First-principles data

[DFT-LDA] Hg2 S4 Sn1 Zn1 (P-42m) (remark: doubtful: the cell and its end members may not have kept one structure): mixing enthalpy with respect to P-43m SnHg3S4 and P-43m SnZn3S4 = -6.842 meV/atom